First-principles data

Crystal & Space group & Functional & Result \\
\hline
MgZnGa₄Se₆Te₂ & C2, No. 5 & DFT-PBEsol & volume of the conventional unit cell 725.6 Å³; number of formula units Z 2 \\
Ni4GeSi3 & R3 & PET-OMat-S (machine-learned potential) & volume of the conventional unit cell (hexagonal axes) 285.0 Å³; number of formula units Z 3 \\
Ta₄Nb₅W & Amm2, No. 38 & DFT (r2SCAN) & volume of the conventional unit cell 355.6 Å³; number of atoms in the cell 20 \\
In3B2AsSb4 & R3m & optB88-vdW & volume of the conventional unit cell (hexagonal axes) 844.3 Å³; number of atoms in the cell 30; volume per atom 28.14 Å³ \\
AlBP₂ & R3m, No. 160 & DFT-PBEsol & volume of the conventional unit cell (hexagonal axes, 24 atoms) 378.9 Å³; volume per atom 15.79 Å³ \\
Rb₂SrSnTe₄ & I4̄2m, No. 121 & DFT (r2SCAN) & volume of the conventional unit cell (Z = 2) 636.9 Å³; volume per atom 39.81 Å³ \\
Ti2CuZn3 & R-3m & DFT-PBEsol & volume of the conventional unit cell (hexagonal axes, 18 atoms) 253.8 Å³ \\
Sr₄CuAuBi₂ & P4/mmm, No. 123 & PBEsol+D3(BJ) & volume of the conventional unit cell 228.1 Å³; number of formula units Z 1 \\